{"formula": "Ca2TiO4", "sg": "I4/mmm", "xc": "DFT-r2SCAN", "modulus of rigidity (G) [GPa]": 91.1, "Young modulus [GPa]": 228, "ν": 0.25, "D_calc [g/cm3]": 3.68, "bulk modulus [GPa]": 155, "universal anisotropy": 0.09}
{"formula": "MoFeP", "sg": "Pnma, #62", "xc": "DFT-r2SCAN", "modulus of rigidity (G) [GPa]": 154, "Young modulus [GPa]": 391, "ν": 0.27, "D_calc [g/cm3]": 8.48, "bulk modulus [GPa]": 284, "universal anisotropy": 0.12}
{"formula": "Hf2Sn", "sg": "Pnma", "xc": "DFT-r2SCAN", "modulus of rigidity (G) [GPa]": 57, "Young modulus [GPa]": 148}
{"formula": "TiAuAl", "sg": "F-43m, #216", "xc": "DFT-r2SCAN", "modulus of rigidity (G) [GPa]": 61.5, "Young modulus [GPa]": 159, "ν": 0.30, "D_calc [g/cm3]": 8.08, "bulk modulus [GPa]": 131, "universal anisotropy": 0.41}